When PdCo2PtGe2 in Amm2 (at 1.5 GPa) is calculated with DFT-PBEsol, the near-Fermi-level density of states (DOS, window half-width ≈ 0.4 eV) is 0.762 states/eV per atom and the maximum local spin moment is 1.211 Bohr magnetons.
We ran AM05 on ordered Ta₀.₅Nb₀.₅Pt₂ in P-3m1 and found that its near-Fermi-level density of states (DOS, window half-width ≈ 0.4 eV) is 1.062 states/eV per atom.